{"formula": "co-substituted Au2Pb (Pt on 2/16 Au sites, Zn on 4/8 Pb sites)", "xc": "r2SCAN", "remark": "it fails the test of stability", "excess volume relative to the pure elements [%]": 2.23, "enthalpy of formation [eV/atom]": -0.0757, "energy above the convex hull of competing phases [eV/atom]": 0.1108}
{"formula": "AuIn2 with 3 of 14 In atoms replaced by Sb", "xc": "r2SCAN", "excess volume relative to the pure elements [%]": 0.682, "enthalpy of formation [eV/atom]": -0.225, "energy above the convex hull of competing phases [eV/atom]": 0.035}
{"formula": "Pt7Zn12", "xc": "r2SCAN", "excess volume relative to the pure elements [%]": -0.798, "enthalpy of formation [kJ/mol]": -994, "energy above the convex hull of competing phases [kJ/mol]": -139, "elastic modulus [GPa]": 157, "K [GPa]": 160, "shear modulus (μ) [GPa]": 59}
{"formula": "compound Pt3Ga7", "xc": "r2SCAN", "excess volume relative to the pure elements [%]": -5.59, "enthalpy of formation [kJ/mol]": -539.3, "energy above the convex hull of competing phases [kJ/mol]": 7.7, "elastic modulus [GPa]": 158.400, "K [GPa]": 129.7, "shear modulus (μ) [GPa]": 61.1}
{"formula": "Cu3Al with 5 of 18 Cu atoms replaced by Au", "xc": "r2SCAN", "excess volume relative to the pure elements [%]": -3.39, "enthalpy of formation [eV/atom]": -0.234, "energy above the convex hull of competing phases [eV/atom]": -0.015}
{"formula": "co-substituted Au10In3 (Pt on 2/20 Au sites, Al on 1/6 In sites)", "xc": "r2SCAN", "excess volume relative to the pure elements [%]": -6.05, "enthalpy of formation [eV/atom]": -0.176, "energy above the convex hull of competing phases [eV/atom]": 0.045}
{"formula": "AuPb3 with 10 of 24 Pb atoms replaced by Sn", "xc": "r2SCAN", "excess volume relative to the pure elements [%]": -0.42, "enthalpy of formation [eV/atom]": -0.0645, "energy above the convex hull of competing phases [eV/atom]": 0.0400}
{"formula": "compound PtGa", "xc": "r2SCAN", "excess volume relative to the pure elements [%]": -13.7, "enthalpy of formation [kJ/mol]": -130.4, "energy above the convex hull of competing phases [kJ/mol]": -11.0}